* ZnAlAsS in Pmm2, #25: r2SCAN calculated direct band gap 1.34 eV
* GeTaF<sub>7</sub> in P2<sub>1</sub>, #4: r2SCAN+rVV10 calculated direct band gap 4.86 eV, calculated band-gap energy (incl. SOC) 4.67 eV